Calculations on N vacancy in Y5ScN6 in C2/m (site 8j at 0.24 0.34 0.75) with r²SCAN with HSE06 band edges (remark: further charges may be stable; Its formation energy is below zero at every Fermi level, so either the crystal takes up this defect in bulk, or a competing phase that would limit it isn't listed) yield an E$_{ZPL}$ (electron capture, initial charge +3) of 0.68 eV, a Franck-Condon shift d$_{FC}$ for capture of an electron by a center of charge +3 of 0.50 eV, an average phonon energy ⟨ħω⟩ for electron trapping at a defect of charge +3 of 51 meV, a lower bound on the HR factor for electron capture at charge +3 of 9.9 and a classical NMP barrier (e⁻ capture, initial charge state +3) of 0.01 eV.

Calculations on BaTmCuFeO$_5$ in No. 99 (couplings: orders-hse06, transition: Néel, kelvin: 300) with HSE06 fit to orders, Monte Carlo (remark: classical, and 732 K with the quantum factor) yield a T_N (HSE06, fit to magnetic configurations) of 331 K.

With rVV10, we obtain for C$_3$H$_5$AuClN in No. 11 (at 2 GPa) an electron band mass of 1.94 m₀.

Calculations on Na$_2$ScF$_5$ in No. 63 with DFT-r2SCAN yield an average Bader charge of Na of 0.91 e, an average Bader charge of Sc of 2.25 e and an average Bader charge of F of -0.81 e.

With DFT-HSE06, we obtain for LiCaMnCl$_5$ in No. 15 a calculated E$_g$ (direct) of 5.94 eV.

With DFT-r2SCAN, we obtain for KNa$_2$Au$_3$SbP in No. 160 (remark: without LO-TO splitting) a highest Γ-point phonon frequency of 329 cm-1.

Calculations on Fr2TaAt6 in I4/mmm with r²SCAN+rVV10 shifted to the HSE06 gap yield a long-wavelength refractive index of 2.33, an optical dielectric constant of 5.42, an index of refraction at 589 nm of 2.77, a Δn(λ → ∞) of 0.134, a refractive-index anisotropy at 589 nm of 0.414 and a photon energy hν at the 1 per micron onset of direct absorption of 2.17 eV.

With DFT-r2SCAN, we obtain for an Al dopant on a Ge site (8-fold site) in PdNi$_5$PtGe$_4$ in No. 156 (1/12 substitution) a mean density of states in a window of roughly ±0.4 eV centred on E$_F$ of 0.528 states/eV per atom.

Calculations on Co$_2$FeS$_4$ in No. 227 with DFT-r2SCAN yield a maximum spin moment within an atomic sphere of 3.01 μB.

Calculations on Mg2PN3 in Cmc21 with AMSET (on r²SCAN's bands) yield a μ$_e$ in the photodiode of 144.4 cm²/Vs and a mobility μ$_p$ of holes in the photodiode material of 20.7 cm²/Vs.

Calculations on LiZn2GaSe4 in I-42m with DFT-PBEsol yield a min. optical phonon freq. at Γ (imag. as negative) of 68.24 cm-1, a relative permittivity ε$_r$ (electronic contribution, averaged over directions) of 6.744 and an orientationally averaged refractive index in the long-wavelength limit of 2.597.

With DFT-r2SCAN, we obtain for BaRuInGa$_2$ in No. 123 a wavelength of the reflectance dip of 500 nm and a reflectance at the dip minimum of 43 %.

With r²SCAN+rVV10 with HSE06 band edges, we obtain for interstitial H in AgCd2GaSe4 in I-42m (remark: further charges may be stable) an ε(+1/-1) − E$_v$ of 1.35 eV and an E$_c$ − ε(+1/-1) of 0.09 eV.

With DFT-r2SCAN, we obtain for GdGa$_2$ in No. 191 ([1$\bar{1}$00] axis strained by +3%, remaining dimensions unchanged) a magnetization M of 2.43 μB per atom.

With PET-OMat-S (machine-learned potential), we obtain for ordered VMo$_{0.5}$W$_{0.5}$O$_5$ in No. 81 a polycrystalline shear wave velocity of 2.203 km s⁻¹ and a θ$_D$ from elastic constants of 296.7 K.

With r²SCAN+rVV10 shifted to the HSE06 gap, we obtain for RuBr$_2$Cl$_2$ in No. 65 a long-wavelength refractive index of 2.54, an optical dielectric constant of 6.46, an index of refraction at 589 nm of 3.02, a Δn(λ → ∞) of 0.281, a refractive-index anisotropy at 589 nm of 0.504 and a photon energy hν at the 1 per micron onset of direct absorption of 2.02 eV.

Calculations on LiSrLaO$_3$ in No. 62 with r²SCAN shifted to the HSE06 gap yield a photon energy hν at the 1 per micron onset of direct absorption of 5.13 eV, a calculated optical absorption onset relative to E$_g$ of 0.29 eV, a photon energy hν at the 10 per micron onset of direct absorption of 5.62 eV, an α$_{dir}$(589 nm) of 0.00 per μm and a theoretical maximum power conversion efficiency of a 0.5 μm thick solar cell from direct absorption of 0.0 %.

With DFT-r2SCAN, we obtain for HfMnPt$_2$ in No. 123 a magnitude of the Mn spin magnetic moment with spin-orbit coupling of 4.04 μB and a total spin magnetic moment with spin-orbit coupling of 4.21 μB per formula unit.

With DFT-r2SCAN, we obtain for the (010) Ca$_5$P$_8$ surface in No. 12 (outermost layer Ca, subsurface Ca and 2 P) a directionally averaged tensile surface stress of 0.3 N/m.

With DFT-r2SCAN, we obtain for Mo$_4$FeB$_3$ in No. 140 a V/N of 11.1 Å³/atom.

With r²SCAN+rVV10, we obtain for hexagonal La₃MnAlSe₇ in P6₃ (T/K = 600) a median mean free path of heat carriers of 18 nm, a median v$_g$ (heat carriers) of 2.1 km s⁻¹ and a median lifetime of heat-carrying phonons of 5.9 ps.

Calculations on 8H-ZnS (ε$_{biax}$ = -1.2% in the (10$\bar{1}$0) plane) with DFT-PBEsol yield a min. optical phonon freq. at Γ (imag. as negative) of 32.46 cm-1.

Calculations on VNi in No. 51 with DFT-r2SCAN yield a reflectivity at 450 nm of 59 %, a reflectivity at 550 nm of 61 %, a reflectivity at 633 nm of 58 % and a reflectivity at 650 nm of 58 %.

With DFT-r2SCAN, we obtain for KLaNiN$_2$ in No. 64 a maximum on-site magnetic moment of 1.07 μB, a magnetic polarization J of 0.00 T and an E(lowest non-FM order) − E(FM) of -33 meV per magnetic atom.

Calculations on ordered CuGa$_{0.5}$Al$_{0.5}$O$_2$ in No. 164 with DFT-r2SCAN yield an ε$_∞$ (r2SCAN) of 5.36.

With DFT-r2SCAN, we obtain for ZnMoO$_4$ in No. 12 an average Bader charge of Zn of 1.47 e, an average Bader charge of Mo of 2.75 e and an average Bader charge of O of -1.05 e.

Calculations on a Li dopant on a Mg site in ordered Mg$_{0.5}$Cd$_{0.5}$Te in No. 31 with r²SCAN+rVV10 with HSE06 band edges (remark: further charges may be stable) yield an E$_{ZPL}$ (electron capture, initial charge 0) of 2.04 eV.

Calculations on gamma'-MoC in P63/mmc with DFT-r2SCAN yield a calculated band gap of 0.00 eV. In the lab, MoC (phase not stated) shows a band gap of 0 eV (a metal, no gap).

With r²SCAN+rVV10, we obtain for KAlPo$_2$ in No. 140 a compression modulus of 22 GPa.

Calculations on Y$_2$Cu$_6$Ga in No. 164 with DFT-r2SCAN yield an Y 4d electron count per atom (filled states) of 2.3, an occupied Y 4d band center relative to the Fermi level of -2.50 eV, a Cu 3d electron count per atom (filled states) of 9.7, an occupied Cu 3d band center relative to the Fermi level of -3.16 eV, a Ga 4s electron count per atom (filled states) of 1.2 and an occupied Ga 4s band center relative to the Fermi level of -6.86 eV.

With DFT-r2SCAN, we obtain for Ti$_2$Pd$_2$GaBi in No. 122 (at a temperature of 600 K) a lattice thermal conductivity κ$_L$ of 3.9 W/mK, an isotopically pure lattice thermal conductivity of 3.9 W/mK, a lattice thermal conductivity κ$_L$ for 100 nm grains of 2.2 W/mK, a thermal diffusivity α (lattice only) of 1.8 mm²/s, a ρc_v of 2.13 MJ/(m³ K) and a C$_v$-weighted anharmonic phonon linewidth as % of frequency of 1.7.

Calculations on LiYUSe$_4$ in No. 74 with r²SCAN+rVV10 yield an E_above_hull of 33 meV atom⁻¹, a crystal binding energy relative to isolated atoms of 4.99 eV per atom, a density ρ of 5.45 g/cm^3 and a ΔH$_f$ (incl. SOC) of -1.740 eV per atom.